## CuLa2BaS5 (space group I4/mcm, #140)
DFT-r2SCAN results
energy above hull (E_hull): 46 meV per atom
atomization energy per atom: 5.17 eV atom⁻¹
DOS(EF): 0.57 per eV per atom
bare Sommerfeld coefficient: 12.15 mJ/(mol K²)
density ρ: 4.94 g cm⁻³

## RhMgLaGe2 (space group I-4m2, #119)
DFT-r2SCAN results
energy above hull (E_hull): 28 meV per atom
atomization energy per atom: 4.55 eV atom⁻¹
DOS(EF): 0.35 per eV per atom
bare Sommerfeld coefficient: 4.15 mJ/(mol K²)
density ρ: 6.90 g cm⁻³